Calculated properties

Crystal, Symmetry, Functional, Result
Pd2Ir2La3Ge4, Immm, r²SCAN, "L* value 70; CIELAB a* (+ red, − green) 3; b* 0.00; CIELAB chroma C* 3"
Sn2ZnBeAs4, I-4, r²SCAN, bulk modulus B_0 65 GPa